Li6NCl3 (space group No. 225) by the Bethe-Salpeter equation (on r2SCAN's bands) => BSE binding energy of the lowest singlet exciton 0.647 eV, energy of the first bright exciton relative to the lowest singlet exciton 0.000 meV, total oscillator strength f_tot of the first bright exciton 2.01 per nm³
KBa3S3Cl (space group R3m) by the Bethe-Salpeter equation (on r2SCAN's bands) => BSE binding energy of the lowest singlet exciton 0.348 eV, ΔEST 10.9 meV
rock-salt SrSe (space group Fm-3m) by the Bethe-Salpeter equation (on r2SCAN's bands) => BSE binding energy of the lowest singlet exciton 0.278 eV, energy of the first bright exciton relative to the lowest singlet exciton 19 meV, total oscillator strength f_tot of the first bright exciton 3.94 per nm³, polarization-maximized oscillator strength of the lowest bright excitonic transition 3.9 per nm³, ΔEST 60.9 meV
Cs2KSbCl6 (space group No. 225) by the Bethe-Salpeter equation (on r2SCAN's bands) => BSE binding energy of the lowest singlet exciton 1.047 eV, energy of the first bright exciton relative to the lowest singlet exciton 0.000 meV, total oscillator strength f_tot of the first bright exciton 2.69 per nm³, polarization-maximized oscillator strength of the lowest bright excitonic transition 2.7 per nm³, ΔEST 1071.3 meV
wolframite-type ScNbO4 (space group P2/c) by the Bethe-Salpeter equation (on r2SCAN's bands) => BSE binding energy of the lowest singlet exciton 0.811 eV, energy of the first bright exciton relative to the lowest singlet exciton 96 meV, total oscillator strength f_tot of the first bright exciton 0.38 per nm³, polarization-maximized oscillator strength of the lowest bright excitonic transition 1.2 per nm³, ΔEST 93.7 meV
SbOCl (antimony oxychloride) (space group No. 12) by the Bethe-Salpeter equation (on r2SCAN's bands) => BSE binding energy of the lowest singlet exciton 0.342 eV, energy of the first bright exciton relative to the lowest singlet exciton 0.000 meV, energy of the first non-dark singlet exciton relative to the lowest singlet 0.000 meV, polarization-maximized oscillator strength of the lowest bright excitonic transition 3.2 per nm³
CsLiCl2 (space group No. 129) by the Bethe-Salpeter equation (on r2SCAN's bands) => BSE binding energy of the lowest singlet exciton 1.009 eV, energy of the first bright exciton relative to the lowest singlet exciton 0.000 meV, energy of the first non-dark singlet exciton relative to the lowest singlet 0.000 meV, total oscillator strength f_tot of the first bright exciton 7.87 per nm³, polarization-maximized oscillator strength of the lowest bright excitonic transition 11.8 per nm³, ΔEST 244.9 meV
SiHF (space group No. 62) by the Bethe-Salpeter equation (on r2SCAN's bands) => BSE binding energy of the lowest singlet exciton 1.024 eV, energy of the first bright exciton relative to the lowest singlet exciton 0.000 meV, total oscillator strength f_tot of the first bright exciton 3.68 per nm³, polarization-maximized oscillator strength of the lowest bright excitonic transition 11.0 per nm³, ΔEST 351.8 meV
CoSc3O6 (space group No. 146) by the Bethe-Salpeter equation (on r2SCAN's bands) => BSE binding energy of the lowest singlet exciton 1.935 eV, ΔEST 669.1 meV
CsCuF4 (space group I4/mcm) by the Bethe-Salpeter equation (on r2SCAN's bands) => BSE binding energy of the lowest singlet exciton 0.859 eV, energy of the first bright exciton relative to the lowest singlet exciton 259 meV, energy of the first non-dark singlet exciton relative to the lowest singlet 259 meV, total oscillator strength f_tot of the first bright exciton 4.42 per nm³, polarization-maximized oscillator strength of the lowest bright excitonic transition 6.6 per nm³, ΔEST 701.3 meV
SbF3 (antimony trifluoride) (space group No. 62) by the Bethe-Salpeter equation (on r2SCAN's bands) => BSE binding energy of the lowest singlet exciton 1.120 eV, energy of the first bright exciton relative to the lowest singlet exciton 221 meV, total oscillator strength f_tot of the first bright exciton 9.12 per nm³, polarization-maximized oscillator strength of the lowest bright excitonic transition 27.4 per nm³, ΔEST 1184.0 meV
NbSbO4 (space group No. 9) by the Bethe-Salpeter equation (on r2SCAN's bands) => BSE binding energy of the lowest singlet exciton 0.273 eV, ΔEST 7.9 meV